DFT results

Calculations on monoclinic K2 O17 V8 (C2/m, No. 12) with PBE+U yield a unit cell volume of 720.9 Å³ and a number of formula units Z of 2.
Calculations on monoclinic Ga2 Ge1 Sn1 Y3 (Cm, No. 8) with PBEsol yield a volume of the conventional unit cell of 317.1 Å³, a number of atoms in the cell of 14 and a volume per atom of 22.65 Å³.